Calculated properties

Sc<sub>6</sub>Te<sub>2</sub>S [C2/m, No. 12] by DFT-r2SCAN => 3d-projected electron count per Sc site in the occupied bands 2.0, barycentre of the filled part of the Sc 3d band referenced to the Fermi energy -1.59 eV, 5s-projected electron count per Te site in the occupied bands 1.7, barycentre of the filled part of the Te 5s band referenced to the Fermi energy -12.86 eV, 5p-projected electron count per Te site in the occupied bands 4.5, barycentre of the filled part of the Te 5p band referenced to the Fermi energy -4.65 eV
CuKF<sub>4</sub> [P2<sub>1</sub>/c, No. 14] by DFT-r2SCAN => ΔE<sub>hull</sub> 23 meV per atom, energy of cohesion 3.56 eV per atom, density 3.31 g/cm3